| crystal | space group | theory | result |
|---|---|---|---|
| SnGe12Si3 | P3m1 | DFT (PBEsol) | shear modulus (Hill average) 47.97 GPa; Young's modulus (Hill average) 117.0 GPa; elastic constant C11 140.4 GPa; elastic constant C12 40.29 GPa; elastic constant C13 27.37 GPa; elastic constant C33 154.2 GPa |
| AlCuGeTe4 | #82 | HSE06 + spin-orbit coupling | undoped Seebeck coefficient (a, 300 K) 226 μV/K; undoped Seebeck coefficient (a, 600 K) 67 μV/K; undoped Seebeck coefficient (a, 900 K) 51 μV/K; undoped Seebeck coefficient (c, 300 K) -288 μV/K; undoped Seebeck coefficient (c, 600 K) -138 μV/K; undoped Seebeck coefficient (c, 900 K) -74 μV/K |